Simulation summary

Calculations on Al3Ga2CuY3 in P-62m, no. 189 with r2SCAN yield a cell volume V (Z = 1) of 177.8 Å³ and a volume per atom of 19.76 Å³.